First-principles data

TiWGe2Si2 in F222
functional: DFT (PBEsol)
density ρ: 8.34 g cm⁻³
energy above the convex hull of competing phases: 122 meV atom⁻¹
electronic density of states at the Fermi level N(E$_F$): 0.43 per eV per atom

amorphous Ge37Sb14Te49
functional: r2SCAN+rVV10
remark: a learned potential made the glass
density ρ: 5.61 g cm⁻³

CaAlGe$_2$ in P$\bar{3}$m1, trigonal
functional: r2SCAN meta-GGA
density ρ: 4.01 g cm⁻³
energy above the convex hull of competing phases: 14 meV atom⁻¹
cohesive energy E$_c$: 3.86 eV per atom
electronic density of states at the Fermi level N(E$_F$): 0.08 per eV per atom

Co$_8$Pd in I4/mmm, tetragonal
functional: r2SCAN meta-GGA
density ρ: 9.38 g cm⁻³
cohesive energy E$_c$: 4.62 eV per atom
electronic density of states at the Fermi level N(E$_F$): 0.69 per eV per atom

Li$_4$MgCo$_3$O$_8$ in C2/m, monoclinic
functional: r2SCAN+U
density ρ: 4.54 g cm⁻³

amorphous In$_2$O$_3$-ZnO-SnO$_2$ (molar ratio 29.9:45.5:24.7)
functional: r2SCAN+rVV10
remark: a learned potential made the glass
density ρ: 6.464 g cm⁻³
Young's modulus E: 107 GPa
average cation coordination: 5.25
avg. bond length: 2.093 Å
formation energy: -1.71 eV per atom

FeV(PO$_4$)$_2$F$_2$ in P$\bar{1}$, triclinic
functional: r2SCAN+U
density ρ: 3.33 g cm⁻³
energy above the convex hull of competing phases: 46 meV atom⁻¹

amorphous HfO$_2$–La$_2$O$_3$–SiO$_2$ (86.6 mol% HfO$_2$, 7 mol% La$_2$O$_3$, 6.4 mol% SiO$_2$)
functional: r2SCAN+rVV10
remark: a learned potential made the glass
density ρ: 8.442 g cm⁻³
Young's modulus E: 122.634 GPa
average cation coordination: 6.227
avg. bond length: 2.141 Å
formation energy: -3.691 eV per atom

YWO$_4$ in P2$_1$/m, monoclinic
functional: r2SCAN+U
density ρ: 6.85 g cm⁻³
energy above the convex hull of competing phases: 95 meV atom⁻¹

AgMg$_2$InS$_4$ in Pmn2$_1$, orthorhombic
functional: r2SCAN meta-GGA
density ρ: 3.51 g cm⁻³
energy above the convex hull of competing phases: 12 meV atom⁻¹
cohesive energy E$_c$: 3.67 eV per atom

Li2PtH6 in Fm-3m
functional: r2SCAN meta-GGA
density ρ: 4.77 g cm⁻³
energy above the convex hull of competing phases: -44 meV atom⁻¹
cohesive energy E$_c$: 2.96 eV per atom

TiRu$_6$Si$_5$ in Cmmm, orthorhombic
functional: r2SCAN meta-GGA
density ρ: 8.71 g cm⁻³
energy above the convex hull of competing phases: 19 meV atom⁻¹
cohesive energy E$_c$: 6.23 eV per atom
electronic density of states at the Fermi level N(E$_F$): 0.10 per eV per atom

CrMn$_3$P$_4$ in Pm, monoclinic
functional: r2SCAN meta-GGA
density ρ: 5.11 g cm⁻³

elpasolite Rb$_2$NaAlF$_6$
functional: r2SCAN meta-GGA
density ρ: 3.93 g cm⁻³
energy above the convex hull of competing phases: -46 meV atom⁻¹
cohesive energy E$_c$: 4.60 eV per atom

NaInS$_2$ in I$\bar{4}$2d, tetragonal
functional: r2SCAN+rVV10
density ρ: 3.27 g cm⁻³
energy above the convex hull of competing phases: 68 meV atom⁻¹
cohesive energy E$_c$: 3.54 eV per atom

SrZnInAl2 in Imm2
functional: r2SCAN meta-GGA
density ρ: 4.737 g cm⁻³
mean nearest-neighbor separation: 2.770 Å
lattice constant a: 4.404 Å
cell length b: 4.413 Å
length of lattice vector c: 11.61 Å
mean first-shell distance ⟨R⟩ for the Al site: 2.734 Å

RbNa2Sc(PO4)2 in P-3m1
functional: r2SCAN meta-GGA
density ρ: 3.35 g cm⁻³
energy above the convex hull of competing phases: 12 meV atom⁻¹
cohesive energy E$_c$: 5.34 eV per atom

InS (indium monosulfide) in R$\bar{3}$m, rhombohedral
functional: r2SCAN+rVV10
density ρ: 4.61 g cm⁻³
energy above the convex hull of competing phases: 18 meV atom⁻¹
cohesive energy E$_c$: 3.55 eV per atom
measured: InS (orthorhombic, Pnnm): density = 5.2 g/cm³ (298 K)

Ti$_3$N$_2$ in Immm, orthorhombic
functional: r2SCAN meta-GGA
density ρ: 5.03 g cm⁻³
energy above the convex hull of competing phases: 4 meV atom⁻¹
cohesive energy E$_c$: 6.40 eV per atom
electronic density of states at the Fermi level N(E$_F$): 0.46 per eV per atom

LaGeO2(PO4) in P21/c
functional: r2SCAN+rVV10
density ρ: 4.69 g cm⁻³
energy above the convex hull of competing phases: 162 meV atom⁻¹
cohesive energy E$_c$: 5.92 eV per atom

Gd5Ge3C in P63/mcm
functional: r2SCAN meta-GGA
density ρ: 8.06 g cm⁻³

Mg2NiGa in F-43m
functional: r2SCAN meta-GGA
density ρ: 4.86 g cm⁻³
energy above the convex hull of competing phases: 168 meV atom⁻¹
cohesive energy E$_c$: 2.85 eV per atom
electronic density of states at the Fermi level N(E$_F$): 0.30 per eV per atom

HfZrPtSe$_3$STe$_2$ in Cm, monoclinic
functional: r2SCAN+D3(BJ)
density ρ: 7.239 g cm⁻³
mean nearest-neighbor separation: 2.582 Å
lattice constant a: 18.98 Å
cell length b: 3.802 Å
length of lattice vector c: 6.292 Å
lattice angle β of the conventional cell: 91.84 deg

Sc6UN8 in Fm-3m
functional: r2SCAN meta-GGA
density ρ: 5.42 g cm⁻³
energy above the convex hull of competing phases: 179 meV atom⁻¹
cohesive energy E$_c$: 6.41 eV per atom

amorphous Al51Si29B20 oxynitride with 11% N
functional: r2SCAN+rVV10
remark: a learned potential made the glass
density ρ: 2.628 g cm⁻³
Young's modulus E: 105.740 GPa
average cation coordination: 3.962
avg. bond length: 1.694 Å
formation energy: -2.734 eV per atom

TbBeGeH in P4/nmm, tetragonal
functional: r2SCAN meta-GGA
density ρ: 7.28 g cm⁻³
energy above the convex hull of competing phases: 0 meV atom⁻¹
electronic density of states at the Fermi level N(E$_F$): 0.10 per eV per atom

Ga5Al3SiO14 in R3
functional: r2SCAN meta-GGA
density ρ: 5.01 g cm⁻³
energy above the convex hull of competing phases: 57 meV atom⁻¹
cohesive energy E$_c$: 5.57 eV per atom

amorphous SiO$_{0.49}$N
functional: r2SCAN+rVV10
remark: a learned potential made the glass
density ρ: 2.83 g cm⁻³

Ge2N3H in Cmc21
functional: r2SCAN meta-GGA
density ρ: 4.51 g cm⁻³
energy above the convex hull of competing phases: -8 meV atom⁻¹
cohesive energy E$_c$: 4.29 eV per atom

CaFeScO$_4$ in P2$_1$/c, monoclinic
functional: r2SCAN+U
density ρ: 4.34 g cm⁻³
energy above the convex hull of competing phases: 12 meV atom⁻¹

NiSn4 in Ccce, no spin
functional: r2SCAN+rVV10
density ρ: 7.91 g cm⁻³
cohesive energy E$_c$: 3.80 eV per atom
electronic density of states at the Fermi level N(E$_F$): 0.43 per eV per atom

Ta2SbO7 in C2/c
functional: r2SCAN+rVV10
density ρ: 8.07 g cm⁻³
energy above the convex hull of competing phases: 50 meV atom⁻¹
cohesive energy E$_c$: 6.55 eV per atom